LDA gives Ru3ZrSi2 in P-3m1 a cell volume of 81.20 Å³ and a number of formula units Z of 1.

PBE gives InScO₃ in R3c a unit-cell volume (hexagonal axes) of 378.9 Å³ and a number of formula units Z of 6.